First-principles data

At the the Bethe-Salpeter equation (on r2SCAN's bands) level, SnRbBr3 in R-3, rhombohedral shows a BSE-calculated electron–hole binding energy of the lowest-lying spin-singlet exciton of 1.062 eV, a first bright exciton energy above S1 of 448 meV, a total oscillator strength per unit volume of the lowest-energy bright exciton of 3.30 per nm³ and a singlet–triplet exchange splitting of the lowest exciton of 495.1 meV.

At the r²SCAN level, Al2Ru2LaB in P4/mmm, tetragonal shows a formation energy per atom of -0.68 eV atom⁻¹.